First-principles data

[r2SCAN meta-GGA] AgZn4Al5 (C2/m, monoclinic): intraband plasma frequency = 9.81 eV, root mean square (RMS) electron velocity on the Fermi surface = 14.0 ×10⁵ m/s, ρ0λ product = 7.41 ×10⁻¹⁶ Ω m², smallest intraband plasma frequency = 9.21 eV, Drude plasma energy (maximum over directions) = 10.41 eV, ρ0λ along the best axis = 6.66 ×10⁻¹⁶ Ω m²
[r2SCAN meta-GGA] δ-Ni2Al3: intraband plasma frequency = 5.36 eV, root mean square (RMS) electron velocity on the Fermi surface = 7.95 ×10⁵ m/s, ρ0λ product = 14.3 ×10⁻¹⁶ Ω m², smallest intraband plasma frequency = 4.46 eV, Drude plasma energy (maximum over directions) = 5.75 eV, ρ0λ along the best axis = 12.4 ×10⁻¹⁶ Ω m²
[r2SCAN meta-GGA] BaRhSn4 (Cmcm, orthorhombic): intraband plasma frequency = 4.24 eV, root mean square (RMS) electron velocity on the Fermi surface = 6.72 ×10⁵ m/s, ρ0λ product = 19.5 ×10⁻¹⁶ Ω m², smallest intraband plasma frequency = 3.85 eV, Drude plasma energy (maximum over directions) = 4.50 eV, ρ0λ along the best axis = 17.0 ×10⁻¹⁶ Ω m²
[r2SCAN meta-GGA] hexagonal Laves phase NbCr2: intraband plasma frequency = 2.39 eV, root mean square (RMS) electron velocity on the Fermi surface = 1.82 ×10⁵ m/s, ρ0λ product = 16.8 ×10⁻¹⁶ Ω m², smallest intraband plasma frequency = 2.31 eV, Drude plasma energy (maximum over directions) = 2.55 eV, ρ0λ along the best axis = 13.4 ×10⁻¹⁶ Ω m²